[r²SCAN] Rb3NaO in P63/mmc: unit-cell volume (10 atoms) = 502.8 Å³, volume per atom = 50.28 Å³
[GGA-PBEsol] lithium manganese telluride (Li4MnTe4) in I-42m, tetragonal: unit-cell volume (Z = 2) = 476.3 Å³